Task: estimate the r2SCAN result for orthorhombic Sr2SnS3F2 (space group Pnma, orthorhombic).
Answer: pressure coefficient of the band gap dE_g/dP -1.5 meV/GPa, theoretical volumetric deformation potential of the energy gap 0.07 eV, theoretical hydrostatic deformation potential of the lowest direct gap (dE/d ln V) 0.07 eV and bulk modulus under hydrostatic loading 49.7 GPa

Q: What does r2SCAN give for orthorhombic CaGe2O5?
A: The pressure coefficient of the band gap dE_g/dP is 63.4 meV/GPa, the theoretical volumetric deformation potential of the energy gap is -10.3 eV, the theoretical hydrostatic deformation potential of the lowest direct gap (dE/d ln V) is -10.6 eV and the bulk modulus under hydrostatic loading is 162 GPa.

Q: What does r2SCAN+U give for monoclinic NaYCoWO6 (space group P2_1, monoclinic)?
A: The pressure coefficient of the band gap dE_g/dP is -19.3 meV/GPa, the theoretical volumetric deformation potential of the energy gap is 2.79 eV, the theoretical hydrostatic deformation potential of the lowest direct gap (dE/d ln V) is 2.47 eV, the d ln μ/d ln V of the magnetic moment μ is 0.02 and the bulk modulus under hydrostatic loading is 144 GPa.

Q: What does r2SCAN give for Bi2O2(SO3) (space group P1)?
A: The pressure coefficient of the band gap dE_g/dP is -18.3 meV/GPa, the theoretical volumetric deformation potential of the energy gap is 0.87 eV, the theoretical hydrostatic deformation potential of the lowest direct gap (dE/d ln V) is -2.62 eV and the bulk modulus under hydrostatic loading is 47.4 GPa.

Task: estimate the r2SCAN+rVV10 result for SrY2Se4 (space group Cmcm).
Answer: pressure coefficient of the band gap dE_g/dP -54.2 meV/GPa, theoretical volumetric deformation potential of the energy gap 3.19 eV and bulk modulus under hydrostatic loading 58.8 GPa

Task: estimate the r2SCAN result for monoclinic NaZn3(H2AsO4)(AsO4)2 (space group C2/c, monoclinic).
Answer: pressure coefficient of the band gap dE_g/dP 34.5 meV/GPa, theoretical volumetric deformation potential of the energy gap -3.80 eV, theoretical hydrostatic deformation potential of the lowest direct gap (dE/d ln V) -3.87 eV and bulk modulus under hydrostatic loading 110 GPa

Task: estimate the r2SCAN result for orthorhombic BiAlGeO5 (space group Pbam, orthorhombic).
Answer: pressure coefficient of the band gap dE_g/dP -9.0 meV/GPa, theoretical volumetric deformation potential of the energy gap 1.58 eV, theoretical hydrostatic deformation potential of the lowest direct gap (dE/d ln V) 1.58 eV and bulk modulus under hydrostatic loading 175 GPa

Q: What does r2SCAN+rVV10 give for monoclinic RbAuBr2Cl (space group C2/m, monoclinic)?
A: The pressure coefficient of the band gap dE_g/dP is -219 meV/GPa, the theoretical volumetric deformation potential of the energy gap is 4.31 eV, the theoretical hydrostatic deformation potential of the lowest direct gap (dE/d ln V) is 4.20 eV and the bulk modulus under hydrostatic loading is 19.7 GPa.

Task: estimate the r2SCAN+rVV10 result for triclinic C14H12O5S (space group P-1, triclinic).
Answer: pressure coefficient of the band gap dE_g/dP -119 meV/GPa, theoretical volumetric deformation potential of the energy gap 1.28 eV, theoretical hydrostatic deformation potential of the lowest direct gap (dE/d ln V) 1.25 eV and bulk modulus under hydrostatic loading 10.7 GPa

Q: What does r2SCAN give for monoclinic Li2AlO(BO3) (space group P2_1/c, monoclinic)?
A: The pressure coefficient of the band gap dE_g/dP is 83.7 meV/GPa, the theoretical volumetric deformation potential of the energy gap is -5.29 eV, the theoretical hydrostatic deformation potential of the lowest direct gap (dE/d ln V) is -4.97 eV and the bulk modulus under hydrostatic loading is 63.2 GPa.

Q: What does r2SCAN give for K2Zn(H2P2O7)2·2H2O (space group P-1)?
A: The pressure coefficient of the band gap dE_g/dP is 85.9 meV/GPa, the theoretical volumetric deformation potential of the energy gap is -2.05 eV, the theoretical hydrostatic deformation potential of the lowest direct gap (dE/d ln V) is -1.99 eV and the bulk modulus under hydrostatic loading is 23.8 GPa.

Task: estimate the r2SCAN result for Sr3Si4 (space group P42/mnm).
Answer: pressure coefficient of the band gap dE_g/dP -30.7 meV/GPa, theoretical volumetric deformation potential of the energy gap 1.27 eV, theoretical hydrostatic deformation potential of the lowest direct gap (dE/d ln V) 2.34 eV and bulk modulus under hydrostatic loading 41.4 GPa

Task: estimate the r2SCAN result for EuGeF6 (space group Fm-3m).
Answer: pressure coefficient of the band gap dE_g/dP -50.8 meV/GPa, theoretical volumetric deformation potential of the energy gap 2.91 eV, theoretical hydrostatic deformation potential of the lowest direct gap (dE/d ln V) 2.90 eV, d ln μ/d ln V of the magnetic moment μ 0.00 and bulk modulus under hydrostatic loading 57.3 GPa

Q: What does r2SCAN+U give for triclinic BiNiO(AsO4) (space group P-1, triclinic)?
A: The pressure coefficient of the band gap dE_g/dP is -9.4 meV/GPa, the theoretical volumetric deformation potential of the energy gap is 0.69 eV, the theoretical hydrostatic deformation potential of the lowest direct gap (dE/d ln V) is 1.30 eV, the d ln μ/d ln V of the magnetic moment μ is -0.01 and the bulk modulus under hydrostatic loading is 73.3 GPa.

Q: What does r2SCAN+rVV10 give for monoclinic C9H17NO6 (space group P2_1, monoclinic)?
A: The pressure coefficient of the band gap dE_g/dP is -56.1 meV/GPa, the theoretical volumetric deformation potential of the energy gap is 1.12 eV, the theoretical hydrostatic deformation potential of the lowest direct gap (dE/d ln V) is 1.14 eV and the bulk modulus under hydrostatic loading is 20.0 GPa.

Q: What does r2SCAN give for hexagonal Ba2Mg12Si7 (space group P-6, hexagonal)?
A: The pressure coefficient of the band gap dE_g/dP is -5.9 meV/GPa, the theoretical volumetric deformation potential of the energy gap is 0.32 eV, the theoretical hydrostatic deformation potential of the lowest direct gap (dE/d ln V) is 0.62 eV and the bulk modulus under hydrostatic loading is 54.2 GPa.

Task: estimate the r2SCAN+rVV10 result for monoclinic AlSe2 (space group C2/m, monoclinic).
Answer: pressure coefficient of the band gap dE_g/dP -21.9 meV/GPa, theoretical volumetric deformation potential of the energy gap 0.46 eV, theoretical hydrostatic deformation potential of the lowest direct gap (dE/d ln V) 0.06 eV and bulk modulus under hydrostatic loading 20.9 GPa

Task: estimate the r2SCAN+rVV10 result for monoclinic Rb4P2Se9 (space group C2/c, monoclinic).
Answer: pressure coefficient of the band gap dE_g/dP -16.8 meV/GPa, theoretical volumetric deformation potential of the energy gap 0.27 eV, theoretical hydrostatic deformation potential of the lowest direct gap (dE/d ln V) 0.27 eV and bulk modulus under hydrostatic loading 16.2 GPa

Q: What does r2SCAN give for rhombohedral Cu4Zr7S16 (space group R3m, rhombohedral)?
A: The pressure coefficient of the band gap dE_g/dP is -34.6 meV/GPa, the theoretical volumetric deformation potential of the energy gap is 2.30 eV, the theoretical hydrostatic deformation potential of the lowest direct gap (dE/d ln V) is 2.30 eV and the bulk modulus under hydrostatic loading is 66.5 GPa.

Q: What does r2SCAN+rVV10 give for rhombohedral K3AgS2 (space group R-3c, rhombohedral)?
A: The pressure coefficient of the band gap dE_g/dP is 125 meV/GPa, the theoretical volumetric deformation potential of the energy gap is -2.81 eV, the theoretical hydrostatic deformation potential of the lowest direct gap (dE/d ln V) is -2.57 eV and the bulk modulus under hydrostatic loading is 22.5 GPa.

Q: What does r2SCAN give for SmMoO4Cl (space group C2/m) (remark: 4f levels left out)?
A: The pressure coefficient of the band gap dE_g/dP is 6.0 meV/GPa, the theoretical volumetric deformation potential of the energy gap is -0.45 eV, the theoretical hydrostatic deformation potential of the lowest direct gap (dE/d ln V) is -1.16 eV and the bulk modulus under hydrostatic loading is 75.3 GPa.

Task: estimate the r2SCAN result for monoclinic YAlGeO5 (space group C2/c, monoclinic).
Answer: pressure coefficient of the band gap dE_g/dP 54.6 meV/GPa, theoretical volumetric deformation potential of the energy gap -7.61 eV, theoretical hydrostatic deformation potential of the lowest direct gap (dE/d ln V) -7.47 eV and bulk modulus under hydrostatic loading 140 GPa

Q: What does r2SCAN+rVV10 give for rhombohedral RbHoSe2 (space group R-3m, rhombohedral) (remark: 4f levels left out)?
A: The pressure coefficient of the band gap dE_g/dP is -56.0 meV/GPa, the theoretical volumetric deformation potential of the energy gap is 2.39 eV, the theoretical hydrostatic deformation potential of the lowest direct gap (dE/d ln V) is 2.33 eV and the bulk modulus under hydrostatic loading is 42.8 GPa.

Q: What does r2SCAN give for monoclinic CsBC2F8 (space group P2_1/m, monoclinic)?
A: The pressure coefficient of the band gap dE_g/dP is 262 meV/GPa, the theoretical volumetric deformation potential of the energy gap is -3.50 eV, the theoretical hydrostatic deformation potential of the lowest direct gap (dE/d ln V) is -4.04 eV and the bulk modulus under hydrostatic loading is 13.3 GPa.